Crystal  Space group  Method  Volume of the conventional unit cell [Å³]  Number of formula units Z  Volume per atom [Å³]
MnBeGeSiAs4  I-4  DFT (PBEsol)  332.0  2  20.75